First-principles data

According to r²SCAN, SrTcPH (space group P4/nmm) has a quadrupole coupling size (Tc) of 24.0 MHz, a highest NQR line (Tc) of 4.00 MHz, a field gradient Vzz (P) of -2.15 ×10²¹ V/m², a field gradient's asymmetry (P) of 0.00 and a field gradient Vzz (H) of 0.01 ×10²¹ V/m².

At the r2SCAN+U level, monoclinic SrNiReO6 (space group C2, #5) shows a quadrupole coupling size (Ni) of 8.04 MHz, a highest NQR line (Ni) of 4.11 MHz, a field gradient Vzz (Re) of -14.1 ×10²¹ V/m², a field gradient's asymmetry (Re) of 0.23, a quadrupole coupling size (Re) of 660 MHz and a highest NQR line (Re) of 196 MHz.

According to r²SCAN, rhombohedral CaTaAs2 (space group R-3m, #166) has a quadrupole coupling size (Ta) of 1129 MHz, a highest NQR line (Ta) of 242 MHz, a field gradient Vzz (As) of -4.22 ×10²¹ V/m², a field gradient's asymmetry (As) of 0.00, a quadrupole coupling size (As) of 31.7 MHz and a highest NQR line (As) of 15.9 MHz.

According to r2SCAN+rVV10, trigonal CsRb2I3 (space group P-3m1, #164) has a quadrupole coupling size (Rb) of 1.29 MHz and a highest NQR line (Rb) of 0.645 MHz.

At the r2SCAN+rVV10 level, SrBi (space group P4/mmm) shows a quadrupole coupling size (Bi) of 786 MHz and a highest NQR line (Bi) of 131 MHz.

According to r²SCAN, SrIn2Al2 (space group I4/mmm) has a quadrupole coupling size (In) of 189 MHz, a highest NQR line (In) of 31.5 MHz, a field gradient Vzz (Al) of -1.38 ×10²¹ V/m², a field gradient's asymmetry (Al) of 0.00, a quadrupole coupling size (Al) of 4.88 MHz and a highest NQR line (Al) of 1.46 MHz.

According to r²SCAN, SrNiHf2N4 (space group Cmcm) has a quadrupole coupling size (Ni) of 17.5 MHz, a highest NQR line (Ni) of 8.75 MHz, a field gradient Vzz (Hf) of 6.06 ×10²¹ V/m², a field gradient's asymmetry (Hf) of 0.43, a quadrupole coupling size (Hf) of 494 MHz and a highest NQR line (Hf) of 104 MHz.

At the r2SCAN+rVV10 level, rhombohedral Na2ScInBr6 (space group R3, #146) shows a quadrupole coupling size (In) of 27.6 MHz and a highest NQR line (In) of 4.59 MHz.